hexagonal Cu3Ni (11-20) surface in P-6m2, film thickness 5.0 Å by PBEsol+DMFT -> Sommerfeld coefficient γ 11.660 mJ/(mol K²)
TiAgInSn in Pmmm, on the lattice of ZrAgInSn by PBEsol+DMFT -> Sommerfeld coefficient γ 6.624 mJ/(mol K²)